r²SCAN predicts that Al5 La1 Ni2 [No. 71] has a N(EF) of 0.31 per eV per atom.

r2SCAN+rVV10 gives I1 Pt1 Te2 [No. 12] a N(EF) of 0.43 per eV per atom.

r²SCAN predicts that O4 Pt2 Sr1 [No. 88] has a N(EF) of 0.48 per eV per atom.

r²SCAN gives Ce9YO20 [P-1] a N(EF) of 0.53 per eV per atom.

r²SCAN predicts that Ga21 Ni10 Yb4 [No. 12] has a N(EF) of 0.46 per eV per atom.

r²SCAN predicts that Co1 Mn2 [No. 74] has a N(EF) of 0.49 per eV per atom.

r²SCAN gives Sc1 Y2 Zn2 [No. 127] a N(EF) of 0.82 per eV per atom.

r²SCAN predicts that Ag5 Ba1 [No. 191] has a N(EF) of 0.55 per eV per atom.

r²SCAN gives Fe4 Sb3 [No. 12] a N(EF) of 0.45 per eV per atom.

r²SCAN gives NbVSi [Pnma] a N(EF) of 0.38 per eV per atom.

r²SCAN gives Cu1 Hf2 Mn1 [No. 225] a N(EF) of 0.64 per eV per atom.

r²SCAN gives Mo2 W1 [No. 65] a N(EF) of 0.49 per eV per atom.

r²SCAN predicts that Co3 Ni4 Pt4 [No. 71] has a N(EF) of 0.92 per eV per atom.

r²SCAN gives MgGa2Sn2 [P4/mbm] a N(EF) of 0.40 per eV per atom.

r²SCAN predicts that Ga6 Mg5 [No. 193] has a N(EF) of 0.36 per eV per atom.

r²SCAN gives Fe1 Ir3 [No. 139] a N(EF) of 0.62 per eV per atom.

r²SCAN gives Cu5 Ga2 Zn5 [No. 166] a N(EF) of 0.21 per eV per atom.

r²SCAN predicts that Ti5Ge3 [P63/mcm] has a N(EF) of 0.55 per eV per atom.

r²SCAN gives Ca1 Mg9 Pt2 [No. 141] a N(EF) of 0.56 per eV per atom.

r²SCAN gives Ce2 N6 Ta1 U1 [No. 14] a N(EF) of 0.52 per eV per atom.

r2SCAN+rVV10 predicts that Sr3Pt2Sb3 [Cmcm] has a N(EF) of 0.28 per eV per atom.

r²SCAN gives Y4Al2S [C2/m] a N(EF) of 0.63 per eV per atom.

r2SCAN+U gives Cu1 Mg6 O8 Zn1 [No. 123] a N(EF) of 0.041 per eV per atom.

r²SCAN gives Ba1 Bi2 Ni2 [No. 12] a N(EF) of 0.73 per eV per atom.